{"compound": "ZrSiTe", "space_group": "P4/nmm", "method": "r²SCAN+D4", "E_exfol [meV Å⁻²]": 21.1, "exfoliation energy per unit area without the van der Waals term [meV Å⁻²]": 8.3}